Computed values

## monoclinic Ba<sub>3</sub>Te<sub>2</sub>F<sub>2</sub> (C2/m)
r2SCAN+rVV10 results
bulk modulus: 39 GPa

## orthorhombic Y<sub>2</sub>Fe<sub>4</sub>SnSi<sub>3</sub> (Amm2)
PBEsol results
remark: doubtful: it relaxed to a cell whose proportions differ from the given one's by over 8%
bulk modulus: 142 GPa

## hexagonal Dy<sub>5</sub>NiPb<sub>3</sub> (P6<sub>3</sub>/mcm)
r²SCAN results
bulk modulus: 64 GPa

## cubic Sc<sub>3</sub>ZnC (Pm-3m)
r²SCAN results
bulk modulus: 100 GPa